a search for surface states (r²SCAN) predicts that Ag2MgSiSe3S in Cm has a computed intrusion of empty surface bands into the bulk gap of 0.00 eV, a computed extension of filled surface states into the gap from the valence band edge of 0.00 eV and a computed total extent of surface states into the band gap of 0.00 eV.